Simulation summary

trigonal Ti5MoN6 (P-3m1) by SevenNet-l3i5 (machine-learned potential) -> lowest optical phonon at the zone centre (negative if imaginary) -93.77 cm⁻¹
monoclinic MgV2Se4 (Cm) by r2SCAN+rVV10 -> volume 20.2 Å³/atom
tetragonal NiCu3Zn4 (P4/mmm) by r²SCAN -> plasma frequency 7.89 eV, rms Fermi velocity 9.99 ×10⁵ m/s, resistivity times mean free path 8.47 ×10⁻¹⁶ Ω m², lowest plasma frequency 7.46 eV, highest plasma frequency 8.68 eV, resistivity times mean free path along best axis 7.96 ×10⁻¹⁶ Ω m²
Ba0.8Zr0.2O1.2/InGaAs2 interface by r2SCAN with hybrid band edges (remark: a learned potential made the glass; this method failed its lab check) -> electron barrier 1.946 eV, hole barrier 1.739 eV
Ce8VS17 (C2/m) by r²SCAN -> volume 22.6 Å³/atom
a-TaZrBaOx (Ta:Zr:Ba = 60:32:8) by r2SCAN+rVV10 (remark: a learned potential made the glass; this method failed its lab check; its conductivities tend to be low) -> Allen-Feldman thermal conductivity at 300 K 0.769 W/(m K), thermal diffusivity at 300 K 0.330 mm²/s
hexagonal BeNiAl4O8 (P6_3mc) by r2SCAN+U -> density 4.09 g/cm³, energy above competing phases 3 meV/atom
triclinic ZnIn3AsTe4 (P1), (013) face, top layer InTe2, then ZnIn2AsTe, from the bulk band edges by r2SCAN+rVV10 -> surface electron affinity 4.32 eV
orthorhombic ScZr3In (Cmcm) by r²SCAN -> formation energy -0.15 eV/atom
tetragonal LaMnGe (P4/nmm), uniaxial strain ε = -1% along [001] by PET-OMat-S (machine-learned potential) -> volume 21.9 Å³/atom
tetragonal BaY2S4 (P-4m2), (001) face by r2SCAN+rVV10 -> surface energy 0.72 J/m2
rhombohedral K3GaF6 (potassium hexafluorogallate) (R-3) by r²SCAN -> distance to the next valence band 0.00 eV
Y3Si3O10F (P21/c) by r²SCAN -> static dielectric constant 9.6
trigonal Nb3AtBr7 (P3m1) by r2SCAN+rVV10 -> nearest neighbours (Nb–Br) 2.58 Å, nearest neighbours (Nb–At) 2.83 Å
CaB2C2 (I4/mcm), at 300 K by r²SCAN -> median free path (heat carriers) 26 nm, median speed (heat carriers) 6.7 km/s, median lifetime (heat carriers) 5.9 ps
monoclinic Zr2TiNi3PdAs4 (Pm) by r²SCAN -> electrons per atom (filled shells, Zr 4d) 3.2, band centre from the Fermi level (filled shells, Zr 4d) -3.05 eV, electrons per atom (filled shells, Ti 3d) 3.0, band centre from the Fermi level (filled shells, Ti 3d) -2.25 eV, electrons per atom (filled shells, Ni 3d) 8.9, band centre from the Fermi level (filled shells, Ni 3d) -2.17 eV
cubic Co4InSe8 (F-43m), Ge-for-In substitution (Ge_In), substituted fraction x = 1/4 by HSE -> substitution energy 0.18 eV
rhombohedral AlV(BO3)2 (R-3) by r2SCAN+U -> volume 8.4 Å³/atom
monoclinic Li2PbO3 (lithium metaplumbate) (C2/c), hole transport by r2SCAN with spin–orbit coupling -> highest power factor over relaxation time (300 K) 36 ×10¹⁰ W/(m K² s)
tetragonal AgZn2AlTe4 (I-42m) by r2SCAN+rVV10 -> shear modulus 21 GPa, Young's modulus 55 GPa
tetragonal Hf2ZrGeO8 (I-42m) by r²SCAN -> energy above hull 11 meV/atom, cohesive energy 7.04 eV/atom, density 8.26 g/cm³, formation energy with spin-orbit coupling -3.287 eV/atom
Ba5Ga2Sn (I4/mcm) by r²SCAN -> electrons per atom (filled shells, Ba 5p) 6.0, band centre from the Fermi level (filled shells, Ba 5p) -14.29 eV, electrons per atom (filled shells, Ga 4s) 1.5, band centre from the Fermi level (filled shells, Ga 4s) -5.57 eV, electrons per atom (filled shells, Ga 4p) 3.1, band centre from the Fermi level (filled shells, Ga 4p) -1.09 eV
orthorhombic La2Pt5Ga4 (Fmmm) by r²SCAN -> width of hyperbolic range 0.00 eV, mean interband ε2 from 800 to 2500 nm 40
C6H16Cl2P2Sn (P-1) by r2SCAN+rVV10 -> bulk modulus 13 GPa